First-principles data

We ran PBEsol+U+V (U and V by linear response) on CrTi2O5 (P-1) (element: Ti) and found that its largest atomic magnetic moment from PBEsol+U+V is 2.49 μ_B.

When CoAlBO4 (Pnma) (element: Co) is calculated with PBEsol+U+V (U and V by linear response), the largest atomic magnetic moment from PBEsol+U+V is 2.62 μ_B.